Simulation summary

Ca3TeO6 (tricalcium tellurate) [R-3]; DFT (r2SCAN); self-trapped hole level depth: 2.07 eV; EST (hole): 0.686 eV